Computed values

We ran r2SCAN on CrNi6Rh2 (No. 12) and found that its total magnetic moment per atom is 0.29 Bohr magnetons per atom.
When Ca2Cu5CoO8 (No. 115) is calculated with r2SCAN+U, the maximum local magnetic moment is 2.45 μ_B, the saturation magnetic polarisation Js is 0.00 T and the energy gain of the FM state over the most stable alternative spin configuration is -76 meV per magnetic atom.
When RbSbO2 (No. 15) is calculated with HSE06, the optical dielectric constant is 3.28, the optical index n is 1.81, the optical anisotropy Δn is 0.250, the sub-bandgap reflectance is 0.083 and the electronic polarizability αe is 8.69 Å³ per formula unit.
We ran r2SCAN on Cr4GeAsN2 (No. 187) and found that its Fermi-level DOS projected onto Cr 3d orbitals (per eV per Cr atom) is 0.20, its Fermi-level DOS projected onto Ge 4s orbitals (per eV per Ge atom) is 0.011, its Fermi-level DOS projected onto Ge 4p orbitals (per eV per Ge atom) is 0.19, its Fermi-level DOS projected onto As 4s orbitals (per eV per As atom) is 0.003, its Fermi-level DOS projected onto As 4p orbitals (per eV per As atom) is 0.084 and its Fermi-level DOS projected onto N 2p orbitals (per eV per N atom) is 0.038.
When amorphous Al0.6Si0.4O0.38N0.88/4H-SiC is calculated with r2SCAN with hybrid band edges (remark: a learned potential made the glass), the valence-band offset ΔEv (barrier for holes) is 0.818 eV.
When KPuF4 (No. 123) is calculated with r2SCAN, the formation energy is -3.79 eV/atom.
We ran r2SCAN + spin-orbit coupling on p-type conduction in Ba5B4O10F2 (No. 15) (remark: The holes are so heavy that they may hop rather than move in bands, which the calculation assumes) and found that its thermoelectric power at 900 K and a carrier density of 1e+18 cm⁻³ is 774 uV/K, its thermoelectric power at 900 K and a carrier density of 1e+19 cm⁻³ is 576 uV/K, its thermoelectric power at 900 K and a carrier density of 1e+20 cm⁻³ is 377 uV/K and its thermoelectric power at 900 K and a carrier density of 1e+21 cm⁻³ is 179 uV/K.
When alpha-ThSi2-type LaSi2 (I41/amd) is calculated with PET-OMat-S (machine-learned potential), the V/N is 21.7 Å³ per atom.
We ran r2SCAN+rVV10 on Ca2NBr (No. 166) and found that its formation energy is -1.68 eV/atom.
We ran r2SCAN on Eu(SO4)Cl (No. 14) and found that its minimum sulfur–oxygen bond distance d_min is 1.46 angstrom, its minimum europium–oxygen bond distance d_min is 2.31 angstrom and its minimum europium–chlorine bond distance d_min is 2.82 angstrom.
We ran r2SCAN+U on Ac4Cu3MnO12 (Im-3m) (remark: has imaginary modes) and found that its min. phonon freq. (imag. as negative) is -35 cm⁻¹.
We ran r2SCAN on Zr3Ni4Bi2Sb2 (I-42m) and found that its effective mass of holes in the a–b plane is 0.41 m_e.
When Sc4Rh3Ga (No. 123) is calculated with r2SCAN, the per-atom electron population of the occupied Sc(3d) states is 1.8, the centre of gravity of the occupied Sc 3d states with respect to the Fermi energy is -2.54 eV, the per-atom electron population of the occupied Rh(4d) states is 8.4, the centre of gravity of the occupied Rh 4d states with respect to the Fermi energy is -2.94 eV, the per-atom electron population of the occupied Ga(4s) states is 1.2 and the centre of gravity of the occupied Ga 4s states with respect to the Fermi energy is -6.66 eV.
When Li at the Cu position in CaY2Cu (No. 123) (1 of 8 replaced) is calculated with r2SCAN+SOC, the DOS near EF (about ±0.4 eV) is 1.057 states/eV per atom.
When NiCuSb4 (No. 14) is calculated with r2SCAN, the per-atom electron population of the occupied Ni(3d) states is 8.9, the centre of gravity of the occupied Ni 3d states with respect to the Fermi energy is -2.39 eV, the per-atom electron population of the occupied Cu(3d) states is 9.7, the centre of gravity of the occupied Cu 3d states with respect to the Fermi energy is -3.73 eV, the per-atom electron population of the occupied Sb(5s) states is 1.8 and the centre of gravity of the occupied Sb 5s states with respect to the Fermi energy is -9.30 eV.
We ran r2SCAN on Ti3CBi (No. 63) and found that its formation energy is -0.59 eV/atom.
When CdSn2ZnO4 (Imm2) is calculated with GW (G0W0 from HSE06), the calculated VBM–CBM gap is 2.15 eV.
When C12H20MnN6O8S2 (C2/m) is calculated with r2SCAN+rVV10 shifted to the HSE06 gap, the calculated absorption threshold measured from the band-gap energy is 0.29 eV, the direct absorption onset at α = 10 μm⁻¹ is 4.28 eV, the direct optical absorption coefficient α at λ = 589 nm is 0.00 per μm and the ideal solar cell efficiency for a 0.5 μm thick absorber with direct absorption only is 4.2 %.
We ran r2SCAN on CsIrHF6 (No. 1) and found that its valence-band separation Ev1 − Ev2 within the VBM spin channel is 0.17 eV and its splitting between the highest spin-up and highest spin-down valence states is 0.25 eV.
When ScIn3 on AlAs(110) is calculated with r2SCAN, the interface energy is 0.55 J/m^2.
We ran r2SCAN on B at the C position (site 2 of 5) in ordered Ta0.2Nb1.8C (No. 156) (6.67% B-doped) and found that its lattice parameter a is 3.134 angstrom, its lattice constant c is 24.93 angstrom, its mean distance between the dopant and its 6 nearest neighbours is 2.232 angstrom and its relative change in mean atomic volume is 0.323 %.
We ran r2SCAN on Sc2GaSb (No. 63) (remark: doubtful: the k-mesh, or the interpolation on it, may be too coarse) and found that its shortest center-to-vertex distance in the Sc coordination polyhedron is 2.840 angstrom.
We ran HSE06 on a Zn–Ti defect pair (Zn_{Ga}–Ti_{Ga}) in beta-Ga2O3 (No. 12) and found that its Eb (positive = bound) for Fermi level at the host's own trapped hole's level is -0.12 eV, its Eb (positive = bound) for EF at midgap is 0.62 eV, its Eb (positive = bound) for EF at the CBM is 0.06 eV and its Eb (positive = bound) for neutral pair from neutral constituents is 3.16 eV.
We ran SevenNet-l3i5 (machine-learned potential) on LaLuAg2Cu2Zn6 (Imm2) (+1.6% biaxial strain in the (010) plane) (remark: without LO-TO splitting) and found that its highest-frequency Γ mode without LO–TO splitting is 225 cm⁻¹.